SrTaSbO6 in P-31c by DFT (r2SCAN) -> r2SCAN band gap at 300 K 2.99 eV
BaSr2O3 in P-3m1 by DFT (r2SCAN) -> r2SCAN band gap at 300 K 2.78 eV